Computed values

Compound & Space group & System & Functional & Remark & Result \\
\hline
Ac$_{2}$PmK$_{3}$S$_{6}$ & C2/m, #12 & - & r2SCAN+rVV10 shifted to the HSE06 gap & - & refractive index at 589 nm (at 34° from c) 2.11; refractive index at 589 nm (along b) 2.23; refractive index at 589 nm (at 49° from a) 2.24 \\
Cd2ZnSe3 & Imm2 & Fe on Zn's site, in the growth that favours it most & r2SCAN+rVV10 with HSE06 band edges & - & formation energy with Fermi level at valence band top (charge +1) -0.39 eV; formation energy with Fermi level at valence band top (charge 0) 0.36 eV; formation energy with Fermi level at valence band top (charge -1) 2.63 eV \\
Mn$_{8}$Co$_{2}$PtFe & Pm, #6 & - & PBEsol & doubtful & density of states within about 0.4 eV of the Fermi level 1.185 states/eV per atom; spin polarisation near the Fermi level 8.22 %; largest spin moment on one atom 1.935 μB \\
RbCs$_{5}$H$_{6}$ & C2/m, #12 & - & r2SCAN+rVV10 shifted to the HSE06 gap & - & onset of direct absorption at 1 per μm 3.29 eV; calculated onset above band gap 0.02 eV; onset of direct absorption at 10 per μm 3.98 eV; direct absorption at 589 nm 0.00 per μm; efficiency of an ideal solar cell 0.5 μm thick by direct absorption 2.3 % \\
C$_{6}$H$_{11}$BrN$_{2}$O & P$\bar{1}$, #2 & - & r2SCAN+rVV10 & - & electrons per atom (filled shells, C 2p) 2.8; band centre from the valence band top (filled shells, C 2p) -5.31 eV; electrons per atom (filled shells, H 1s) 0.6; band centre from the valence band top (filled shells, H 1s) -6.32 eV; electrons per atom (filled shells, O 2p) 5.0; band centre from the valence band top (filled shells, O 2p) -4.15 eV \\
Al$_{2}$SrS$_{4}$ & Cccm, #66 & - & r2SCAN+rVV10 & - & energy of formation -1.70 eV per atom \\
In$_{3}$Y$_{2}$ & Cmce, #64 & - & r2SCAN & - & states at the Fermi level 0.71 per eV per atom \\
WCu$_{3}$O$_{5}$ & Pc, #7 & - & r2SCAN+U & the magnetic order is undecided & largest atomic moment 0.60 μB; magnetisation 0.10 T; lead of parallel spins over the best other order 0.0 meV per magnetic atom \\
Ag$_{6}$La$_{2}$Ca & P6/mmm, #191 & -0.8% axial strain in the [11$\bar{2}$0] direction & PET-OMat-S (machine-learned potential) & - & energy relative to the unstrained cell 0.244 meV/atom; uniaxial stress, positive in tension -0.366 GPa \\
ordered Mg$_{0.75}$Hg$_{0.25}$Se(100) surface & P$\bar{4}$3m, #215 & outermost layer Hg (out of MgHg), subsurface 2 Se, from the bulk band edges & r2SCAN+rVV10 & - & surface electron affinity 4.43 eV \\
V$_{2}$PdSrO$_{8}$ & P$\bar{3}$m1, #164 & - & r2SCAN & - & gap slope with pressure 18.5 meV/GPa; calculated gap slope with log volume -1.49 eV; calculated least direct gap slope with log volume -2.44 eV; hydrostatic bulk modulus 80.6 GPa \\
Bi$_{2}$AuAgO$_{4}$ & C2/m, #12 & - & r2SCAN+D4 & - & volume 17.8 Å³ per atom \\